Simulation summary

When tetragonal Pd2CoCr (space group P4/mmm, no. 123) is calculated with MS-PBEl (remark: another spin order may be lower), the total magnetic moment is 5.27 μB per formula unit.
We ran r²SCAN+rVV10 on trigonal VBeCsO4 (space group P-3m1, no. 164) and found that its total magnetic moment is 0.00 μB per formula unit.
When monoclinic Ni3Pt3Fe (space group Cm, no. 8) is calculated with r²SCAN (remark: another spin order may be lower), the total magnetic moment is 6.15 μB per formula unit.
When tetragonal Co2HfP2 (space group I4/mmm, no. 139) is calculated with HSE06 (remark: other calculations of this phase find no net moment), the total magnetic moment is 1.58 μB per formula unit.
When monoclinic MgBa3GeAs4 (space group C2, no. 5) is calculated with HSEsol, the total magnetic moment is 0.00 μB per formula unit.
When tetragonal SnGe2O6 (space group P42/mnm, no. 136) is calculated with r²SCAN, the total magnetic moment is 0.00 μB per formula unit.
We ran PBEsol on TiCu2Be3 (space group P6/mmm) and found that its total magnetic moment is 0.00 μB per formula unit.
When tetragonal NbS2 (space group I4/mcm, no. 140) is calculated with r²SCAN, the total magnetic moment is 0.00 μB per formula unit.
When rhombohedral CuMgLiSi2 (space group R3m, no. 160) is calculated with PBE, the total magnetic moment is 0.00 μB per formula unit.
When Na3Pt2B (space group P4/mbm) is calculated with r²SCAN, the total magnetic moment is 0.00 μB per formula unit.
We ran PBE on Heusler Co2MnTi (space group Fm-3m, no. 225) and found that its total magnetic moment is 4.94 μB per formula unit.
When trigonal Ni2PbCl6 (space group P-31m, no. 162) is calculated with PBEsol (remark: another spin order may be lower), the total magnetic moment is 4.00 μB per formula unit.
We ran PBEsol on hexagonal Ru3Ni2La (space group P6/mmm, no. 191) and found that its total magnetic moment is 0.00 μB per formula unit.
We ran PBE on hexagonal Ir2Lu (space group P63/mmc, no. 194) and found that its total magnetic moment is 0.00 μB per formula unit.
When SrCaNiWO6 (space group Pc) is calculated with r²SCAN+U, the total magnetic moment is 0.00 μB per formula unit.
When tetragonal CoLaSi (space group P4/nmm, no. 129) is calculated with PBEsol, the total magnetic moment is 0.30 μB per formula unit.
We ran r²SCAN+U on triclinic VZr15O32 (space group P1, no. 1) (remark: the magnetic order is undecided) and found that its total magnetic moment is 1.00 μB per formula unit.
When PdPt7 (space group Fm-3m) is calculated with r²SCAN, the total magnetic moment is 1.59 μB per formula unit.
We ran r²SCAN+rVV10 on monoclinic ZrNSe (space group P21/m, no. 11) and found that its total magnetic moment is 0.00 μB per formula unit.
When orthorhombic FeLaO3 (space group Imma, no. 74) is calculated with TASK, the total magnetic moment is 0.00 μB per formula unit.
When HfSe3 (space group P21/m) is calculated with HSE06+D3, the total magnetic moment is 0.00 μB per formula unit.
When CaIrMnSi2 (space group I-4m2) is calculated with vdW-DF-cx, the total magnetic moment is 2.37 μB per formula unit.
We ran r²SCAN on orthorhombic NiSrN (space group Pnma, no. 62) (remark: the magnetic order is undecided) and found that its total magnetic moment is 0.3 μB per formula unit.
We ran PBEsol on cubic TaCrF6 (space group Fm-3m, no. 225) (remark: doubtful: two programs disagree under PBEsol; other calculations of this phase find no net moment) and found that its total magnetic moment is 4.07 μB per formula unit.